DFT results

According to r2SCAN+rVV10, Cl6 Cs2 Ge1 (Fm-3m) has an energy separation between the two highest valence bands of 0.00 eV.

At the r2SCAN+rVV10 level, K2CaCdP2 (Ibam) shows an energy separation between the two highest valence bands of 0.18 eV.

At the r2SCAN+rVV10 level, C16H12O5Zn (P2/c) shows an energy separation between the two highest valence bands of 0.32 eV.

According to r2SCAN+rVV10, radium magnesium arsenide (Ra2MgAs2) (Ibam) has an energy separation between the two highest valence bands of 0.15 eV.

According to DFT-r2SCAN, Li9CrN5 (P-1) has an energy separation between the two highest valence bands of 0.04 eV.

At the DFT-r2SCAN level, indium molybdenum oxide (In2MoO6) (P42/mnm) shows an energy separation between the two highest valence bands of 0.21 eV.

According to r2SCAN+rVV10, C8H12NNaO10 (P-1) has an energy separation between the two highest valence bands of 0.03 eV.

At the DFT-r2SCAN level, B7 Cs1 H2 O12 (C2/c) shows an energy separation between the two highest valence bands of 0.00 eV.

At the DFT-r2SCAN level, Al2 Ba5 O13 Y2 Zr1 (P63/mmc) shows an energy separation between the two highest valence bands of 0.00 eV.

At the r2SCAN+rVV10 level, InSb3Te6 (P21/m) shows an energy separation between the two highest valence bands of 0.06 eV.

According to DFT-r2SCAN, tantalum nickel selenide (Ta2Ni3Se8) (Pbam) has an energy separation between the two highest valence bands of 0.00 eV.

At the DFT-r2SCAN level, silver vanadium sulfide (Ag3VS4) (C2/c) shows an energy separation between the two highest valence bands of 0.16 eV.

According to r2SCAN+rVV10, I1 O2 Ra1 Sb1 (Cmcm) has an energy separation between the two highest valence bands of 0.78 eV.

According to r2SCAN+rVV10, cesium dysprosium yttrium selenide (Cs3DyY2Se6) (C2/m) has an energy separation between the two highest valence bands of 0.00 eV.

At the DFT-r2SCAN level, Hf1 N2 O1 Ti1 (I4mm) shows an energy separation between the two highest valence bands of 1.72 eV.

At the r2SCAN+rVV10 level, thallium magnesium indium bromide (TlMgInBr6) (P312) shows an energy separation between the two highest valence bands of 0.65 eV.

According to DFT-r2SCAN, rubidium silver sulfide (RbAg5S3) (P-62c) has an energy separation between the two highest valence bands of 0.00 eV.

At the r2SCAN+rVV10 level, MgIn2Te4 (I-4) shows an energy separation between the two highest valence bands of 0.00 eV.

At the r2SCAN+rVV10 level, potassium silver calcium chloride (K2AgCaCl5) (Cmc21) shows an energy separation between the two highest valence bands of 0.01 eV.

At the DFT-r2SCAN level, rubidium potassium hydride (Rb3K5H8) (R-3m) shows an energy separation between the two highest valence bands of 0.06 eV.

At the DFT-r2SCAN level, Na3LiH4 (Cmmm) shows an energy separation between the two highest valence bands of 0.18 eV.

At the DFT-r2SCAN level, lead titanium oxide (PbTiO3) (Imma) shows an energy separation between the two highest valence bands of 0.44 eV.

At the DFT-r2SCAN level, NbOsSb (F-43m) shows an energy separation between the two highest valence bands of 0.00 eV.

At the r2SCAN+rVV10 level, C32H30N2O8 (P1) shows an energy separation between the two highest valence bands of 0.29 eV.

According to r2SCAN+rVV10, cesium holmium scandium telluride (Cs3HoSc2Te6) (C2/m) has an energy separation between the two highest valence bands of 0.00 eV.

According to r2SCAN+rVV10, Rb2S2 (Immm) has an energy separation between the two highest valence bands of 0.11 eV.

At the DFT-r2SCAN level, CsAlF4·2H2O (C2/c) shows an energy separation between the two highest valence bands of 0.00 eV.

At the DFT-r2SCAN level, CsK3Cd2Sn2 intermetallic (Pm) shows an energy separation between the two highest valence bands of 0.40 eV.

At the DFT-r2SCAN level, HgCd(SeCN)4 (I-4) shows an energy separation between the two highest valence bands of 0.09 eV.

At the DFT-r2SCAN level, strontium hafnium sulfide (SrHfS3) (R3c) shows an energy separation between the two highest valence bands of 0.22 eV.

According to r2SCAN+rVV10, C14H11NO4 (C2/c) has an energy separation between the two highest valence bands of 0.12 eV.

At the DFT-r2SCAN level, lithium magnesium ruthenium hydride (LiMg4Ru2H13) (P63/mmc) shows an energy separation between the two highest valence bands of 0.00 eV.